Calculated properties

Compound, Symmetry, Method, Result
Li2Pt3Ti, Cmmm, LDA, conventional cell volume (Z = 2) 158.4 Å³
TiZrSn2O6, P4mm, PBE+U, unit cell volume 143.4 Å³; number of atoms in the cell 10